Calculations on trigonal CrF6Ga in P3, trigonal with HSE06 (remark: another spin order may be lower) yield a magnetic moment per formula unit of 3.00 μB.
With PBEsol, we obtain for Zr6O in P-31m a magnetic moment per formula unit of 0.00 μB.
With r2SCAN, we obtain for hexagonal CuPd2 in P63/mmc, hexagonal a magnetic moment per formula unit of 0.00 μB.
Calculations on rhombohedral Ba2Be2O6Zr in R-3m, rhombohedral with r2SCAN yield a magnetic moment per formula unit of 0.00 μB.
Calculations on monoclinic AlCs2Te4V in C2, monoclinic with optPBE-vdW (remark: another spin order may be lower) yield a magnetic moment per formula unit of 2.0 μB.
With r2SCAN+rVV10, we obtain for 1T-CrTe2 a magnetic moment per formula unit of 2.55 μB.
With PBE+U, we obtain for monoclinic Mn3O6TlV in Cm, monoclinic a magnetic moment per formula unit of 0.00 μB.
Calculations on TiXe15N16H16O48F32 in Cm with r2SCAN+D4 (remark: the magnetic order is undecided) yield a magnetic moment per formula unit of 1.22 μB.
Calculations on monoclinic FeNiO5Rb6 in Cm, monoclinic with PBE+U (remark: another spin order may be lower) yield a magnetic moment per formula unit of 2.00 μB.
Calculations on tetragonal LuMn2Si2 in I4/mmm, tetragonal with PBEsol (remark: other calculations of this phase find no net moment) yield a magnetic moment per formula unit of 3.33 μB.
Calculations on orthorhombic Ba2CaH6 in Pnma, orthorhombic with r2SCAN+rVV10 yield a magnetic moment per formula unit of 0.00 μB.
With OFR2, we obtain for tetragonal As2Ba3Cr2O5Sc2 in I4/mmm, tetragonal a magnetic moment per formula unit of 0.00 μB.